DFT results

trigonal Ag$_3$Zn$_5$Al$_3$ (P3m1) by G0W0 from r²SCAN => inelastic mean free path of electrons at 5 eV by G0W0 4.2 nm, lifetime of holes at 2 eV by G0W0 12.8 fs, inelastic mean free path of holes at 2 eV by G0W0 13.6 nm
cubic LiZr$_2$S$_4$ (Fd-3m), start: r²SCAN by G0W0 from r²SCAN => inelastic mean free path of electrons at 5 eV by G0W0 0.8 nm